r2SCAN meta-GGA run on NiGa₂Al₆ [P6̄2m] finished: energy above the ground-state hull = 34 meV atom⁻¹, cohesive energy per atom = 3.70 eV atom⁻¹, DOS at E_F = 0.19 per eV per atom, γ_band = 3.96 mJ/(mol K²), D_calc = 4.20 g/cc